* BaAs<sub>2</sub>F<sub>8</sub> in No. 12: r2SCAN+rVV10 convex hull distance ΔE<sub>hull</sub> 36 meV atom⁻¹, cohesive energy (E<sub>coh</sub>) 4.20 eV per atom, mass density 4.55 g/cm^3
* 1T-PtS<sub>2</sub> in No. 164: r2SCAN+rVV10 convex hull distance ΔE<sub>hull</sub> 0.0 meV atom⁻¹, cohesive energy (E<sub>coh</sub>) 4.54 eV per atom, mass density 7.68 g/cm^3, ΔH<sub>f</sub> (incl. SOC) -0.447 eV per atom; vs expt.: cohesive energy = 4.25 eV per atom (heats of formation), density = 7.66 g/cm³ (hexagonal, powder), formation enthalpy = -0.3851 eV/atom (298 K)
* InOF in No. 92: DFT (r2SCAN) convex hull distance ΔE<sub>hull</sub> 54 meV atom⁻¹, cohesive energy (E<sub>coh</sub>) 4.29 eV per atom, mass density 6.06 g/cm^3; vs expt.: InOF (Fddd): density = 6.6 g/cm³
* potassium vanadium chloride (KVCl<sub>4</sub>) in No. 141: r2SCAN+U+rVV10 convex hull distance ΔE<sub>hull</sub> 95 meV atom⁻¹, mass density 2.03 g/cm^3
* C<sub>32</sub>H<sub>30</sub>O<sub>8</sub>S<sub>2</sub> in No. 2: r2SCAN+rVV10 convex hull distance ΔE<sub>hull</sub> 148 meV atom⁻¹, cohesive energy (E<sub>coh</sub>) 5.07 eV per atom, mass density 1.50 g/cm^3
* triclinic Ca<sub>5</sub>(AsO<sub>4</sub>)<sub>3</sub>F apatite: DFT (r2SCAN) convex hull distance ΔE<sub>hull</sub> 0.0 meV atom⁻¹, cohesive energy (E<sub>coh</sub>) 5.22 eV per atom, mass density 3.77 g/cm^3; vs expt.: Ca5(AsO4)3F (svabite, P63/m): density = 3.708 g/cm³ (calculated from X-ray cell)
* Na<sub>2</sub>Ga<sub>2</sub>SeS<sub>2</sub> in No. 12: DFT (r2SCAN) convex hull distance ΔE<sub>hull</sub> 3 meV atom⁻¹, cohesive energy (E<sub>coh</sub>) 3.39 eV per atom, mass density 3.50 g/cm^3
* PbCdMnCl6 in P-31c: r2SCAN+U+rVV10 convex hull distance ΔE<sub>hull</sub> 23 meV atom⁻¹, mass density 4.15 g/cm^3, ΔH<sub>f</sub> (incl. SOC) -1.400 eV per atom
* Cs2CaNb2O7 in I4/mmm: DFT (r2SCAN) convex hull distance ΔE<sub>hull</sub> 38 meV atom⁻¹, cohesive energy (E<sub>coh</sub>) 5.81 eV per atom, mass density 5.21 g/cm^3
* C<sub>16</sub>H<sub>18</sub> in No. 15: r2SCAN+rVV10 convex hull distance ΔE<sub>hull</sub> 96 meV atom⁻¹, cohesive energy (E<sub>coh</sub>) 4.94 eV per atom, mass density 1.23 g/cm^3
* kermesite (Sb<sub>2</sub>OS<sub>2</sub>): r2SCAN+rVV10 convex hull distance ΔE<sub>hull</sub> 0.0 meV atom⁻¹, cohesive energy (E<sub>coh</sub>) 3.62 eV per atom, mass density 4.83 g/cm^3, ΔH<sub>f</sub> (incl. SOC) -0.689 eV per atom; vs expt.: density = 4.68 g/cm³ (kermesite, specific gravity)
* C<sub>13</sub>H<sub>21</sub>NO<sub>2</sub>S<sub>2</sub> in No. 4: r2SCAN+rVV10 convex hull distance ΔE<sub>hull</sub> 146 meV atom⁻¹, cohesive energy (E<sub>coh</sub>) 4.44 eV per atom, mass density 1.38 g/cm^3
* RaHfS3 in Pm-3m: r2SCAN+rVV10 convex hull distance ΔE<sub>hull</sub> 0.0 meV atom⁻¹, cohesive energy (E<sub>coh</sub>) 5.65 eV per atom, mass density 6.64 g/cm^3, ΔH<sub>f</sub> (incl. SOC) -2.127 eV per atom
* sodium barium iron nitride (NaBa<sub>2</sub>Fe<sub>2</sub>N<sub>3</sub>) in No. 15: DFT (r2SCAN) convex hull distance ΔE<sub>hull</sub> 0.0 meV atom⁻¹, cohesive energy (E<sub>coh</sub>) 4.15 eV per atom, mass density 5.17 g/cm^3
* KBe2B2O4(BO3) in Pmn21: DFT (r2SCAN) convex hull distance ΔE<sub>hull</sub> 23 meV atom⁻¹, cohesive energy (E<sub>coh</sub>) 6.30 eV per atom, mass density 2.30 g/cm^3
* rhombohedral Ca2CoWO6 in R3: r2SCAN+U convex hull distance ΔE<sub>hull</sub> 27 meV atom⁻¹, mass density 5.88 g/cm^3
* strontium chromium tungsten oxide (Sr<sub>2</sub>CrWO<sub>6</sub>) in No. 139: r2SCAN+U convex hull distance ΔE<sub>hull</sub> 18 meV atom⁻¹, mass density 6.92 g/cm^3
* Ag2SnTe3 in Cc: r2SCAN+rVV10 convex hull distance ΔE<sub>hull</sub> 39 meV atom⁻¹, cohesive energy (E<sub>coh</sub>) 3.01 eV per atom, mass density 6.05 g/cm^3, ΔH<sub>f</sub> (incl. SOC) -0.116 eV per atom
* lithium copper plutonium selenide (LiCuPuSe<sub>3</sub>) in No. 63: DFT (r2SCAN) convex hull distance ΔE<sub>hull</sub> 22 meV atom⁻¹, cohesive energy (E<sub>coh</sub>) 3.93 eV per atom, mass density 6.64 g/cm^3, ΔH<sub>f</sub> (incl. SOC) -1.223 eV per atom
* cesium nickel vanadium bromide (CsNiVBr<sub>6</sub>) in No. 5: r2SCAN+U+rVV10 convex hull distance ΔE<sub>hull</sub> 64 meV atom⁻¹, mass density 3.93 g/cm^3
* CsEu(SO<sub>4</sub>)<sub>2</sub> in No. 147: DFT (r2SCAN) convex hull distance ΔE<sub>hull</sub> 0.0 meV atom⁻¹, cohesive energy (E<sub>coh</sub>) 4.73 eV per atom, mass density 3.61 g/cm^3
* rubidium lithium rhodium bromide (Rb<sub>2</sub>LiRhBr<sub>6</sub>) in No. 164: r2SCAN+rVV10 convex hull distance ΔE<sub>hull</sub> 6 meV atom⁻¹, cohesive energy (E<sub>coh</sub>) 3.20 eV per atom, mass density 4.39 g/cm^3
* LiTiO(AsO<sub>4</sub>) in No. 62: DFT (r2SCAN) convex hull distance ΔE<sub>hull</sub> 0.0 meV atom⁻¹, cohesive energy (E<sub>coh</sub>) 5.26 eV per atom, mass density 3.78 g/cm^3
* La<sub>2</sub>SnO<sub>2</sub>S<sub>3</sub> in No. 62: DFT (r2SCAN) convex hull distance ΔE<sub>hull</sub> 0.0 meV atom⁻¹, cohesive energy (E<sub>coh</sub>) 5.58 eV per atom, mass density 5.24 g/cm^3, ΔH<sub>f</sub> (incl. SOC) -2.371 eV per atom; vs expt.: La2SnO2S3 (orthorhombic): density = 5.37 g/cm³ (single crystal, calculated from lattice parameters)